First-principles data

lanarkite-type Pb2O(SeO4), interstitial H (H(i)); r2SCAN, against HSE06's band edges; donor ionization energy: 0.90 eV; acceptor level of interstitial hydrogen above the valence-band maximum: 2.86 eV; trap depth of the deepest defect level, relative to the nearest band edge: 0.90 eV
NaLaTe2 (R-3m, #166), interstitial H (H(i)); r2SCAN, against HSE06's band edges; donor ionization energy: 1.12 eV; energy of the defect's acceptor level (E_VBM = 0): 0.96 eV; trap depth of the deepest defect level, relative to the nearest band edge: 0.96 eV
Rb2TiI6 (Fm-3m, #225), interstitial H (H(i)); r2SCAN+rVV10, against HSE06's band edges; donor ionization energy: 0.54 eV; energy of the defect's acceptor level (E_VBM = 0): 1.51 eV; trap depth of the deepest defect level, relative to the nearest band edge: 0.54 eV
double perovskite Cs2AgInF6, interstitial H (H(i)); r2SCAN, against HSE06's band edges; donor ionization energy: 1.14 eV; energy of the defect's acceptor level (E_VBM = 0): 3.01 eV; trap depth of the deepest defect level, relative to the nearest band edge: 1.14 eV
Ca2BiI (Fd-3m, #227), interstitial H (H(i)); r2SCAN, against HSE06's band edges; donor ionization energy: 1.18 eV; energy of the defect's acceptor level (E_VBM = 0): 0.50 eV; trap depth of the deepest defect level, relative to the nearest band edge: 0.50 eV